Simulation summary

## monoclinic K₂ThCl₆ (C2/c)
DFT-HSE06 results
computed minimum direct band gap: 5.35 eV